C7H4OBr2 (P21/m) was studied in r2SCAN+rVV10, where its unit cell volume equals 349.4 Å³ and its number of formula units Z equals 2.
Within DFT-r2SCAN, AlW3Hf2 (P-43m) is found to have a conventional cell volume (Z = 4) of 432.5 Å³.
Re6ZrB3 (P63mc) was studied in DFT-r2SCAN, where its unit cell volume (20 atoms) equals 249.8 Å³.
PtRbCs (F-43m) was studied in r2SCAN+rVV10, where its cell volume V equals 490.1 Å³, its number of formula units Z equals 4 and its volume per atom equals 40.84 Å³.
CrMnCsSe2 (Cccm) was studied in DFT-r2SCAN, where its conventional cell volume (Z = 4) equals 531.6 Å³ and its volume per atom equals 26.58 Å³.
Within SevenNet-0+D3(BJ) (machine-learned potential), Y2InN3 (Immm) is found to have a unit-cell volume (Z = 2) of 167.6 Å³.
Within r2SCANh, HgZn15Si16N32 (P1) is found to have a unit-cell volume of 661.8 Å³, a number of formula units Z of 1 and a volume per atom of 10.34 Å³.
Within MACE-MPA-0 (machine-learned potential), PdIrBaO6 (P312) is found to have a volume of the unit cell (9 atoms) of 142.5 Å³.
Pb3STe2 (P-3m1) was studied in PBE+U, where its volume of the conventional unit cell equals 193.6 Å³, its number of atoms in the cell equals 6 and its volume per atom equals 32.26 Å³.
AuPtRhMg (Pmmm) was studied in DFT-HSE06, where its unit-cell volume equals 61.55 Å³, its number of formula units Z equals 1 and its volume per atom equals 15.39 Å³.
Within r2SCAN+U, NiNa2SiO4 (Pc) is found to have a cell volume (16 atoms) of 201.0 Å³.
Within MACE-MPA-0 (machine-learned potential), K3MoI6 (Fm-3m) is found to have a unit-cell volume (Z = 4) of 1849 Å³.
Within DFT-PBEsol, CaScS2 (R-3m) is found to have a unit cell volume (hexagonal axes, 12 atoms) of 230.9 Å³.
Within DFT-PBEsol, MoZnSr2O6 (Fm-3m) is found to have a unit cell volume of 492.9 Å³ and a number of formula units Z of 4.
Al6Ti12CN5 (P-31m) was studied in PET-OMat-S (machine-learned potential), where its unit cell volume equals 321.3 Å³, its number of formula units Z equals 1 and its volume per atom equals 13.39 Å³.
Y7Sb3Se6 (P-31m) was studied in r2SCAN+rVV10, where its cell volume V (16 atoms) equals 465.3 Å³ and its volume per atom equals 29.08 Å³.
Within RPBE, Cs2Cd3Te4 (Ibam) is found to have a volume of the conventional unit cell (36 atoms) of 1593 Å³ and a volume per atom of 44.24 Å³.
Within PET-OMAD-S (machine-learned potential), Ca2Mg4SbBi3 (P3m1) is found to have a unit cell volume (Z = 1) of 289.9 Å³.
Ca4Te3S (R3m) was studied in DFT-r2SCAN, where its unit cell volume (hexagonal axes) equals 973.9 Å³ and its number of atoms in the cell equals 24.
B2 VRu (Pm-3m) was studied in BLYP, where its unit cell volume equals 28.25 Å³ and its number of formula units Z equals 1.
Within r2SCANh, Si3P4S12 (I-43d) is found to have a conventional cell volume of 1998 Å³ and a number of formula units Z of 4.
Within DFT-r2SCAN, Al2SrP2 (P63/mmc) is found to have a volume of the unit cell (10 atoms) of 228.1 Å³ and a volume per atom of 22.81 Å³.
BiAuPd4 (P4/mmm) was studied in DFT-r2SCAN, where its unit-cell volume equals 202.2 Å³ and its number of formula units Z equals 2.
CdCa2PAs (Cmc21) was studied in DFT-r2SCAN, where its cell volume equals 495.5 Å³ and its number of formula units Z equals 4.
Within r2SCAN+rVV10, Ag2In2SiS6 (Cc) is found to have a unit-cell volume (Z = 4) of 992.2 Å³.
Sc3PtNi2 (P4/mmm) was studied in vdW-DF, where its unit cell volume (Z = 1) equals 101.2 Å³ and its volume per atom equals 16.86 Å³.
Within r2SCAN+rVV10, HgTl2NaCl5 (Cmc21) is found to have a cell volume of 977.0 Å³ and a number of atoms in the cell of 36.
Within TPSS, Mo2TiHf (P4/mmm) is found to have a volume of the unit cell of 67.23 Å³ and a number of atoms in the cell of 4.
Within BEEF-vdW, Ta7W3 (C2/m) is found to have a unit cell volume (Z = 2) of 351.9 Å³ and a volume per atom of 17.59 Å³.
Within MACE-MPA-0 (machine-learned potential), Al8NiNb2 (P4/mmm) is found to have a unit-cell volume (Z = 1) of 169.5 Å³.
Al2RhTi (P-6m2) was studied in LAK, where its volume of the unit cell equals 62.61 Å³ and its number of atoms in the cell equals 4.
VC (P-6m2) was studied in DFT-PBEsol, where its cell volume equals 18.07 Å³ and its number of formula units Z equals 1.